Computed values

| Compound | Symmetry | Method | Conventional cell volume (Z = 1) [Å³] | Volume per atom [Å³] |
|---|---|---|---|---|
| NbRh2Al3 | P4/mmm | DFT-r2SCAN | 86.10 | 14.35 |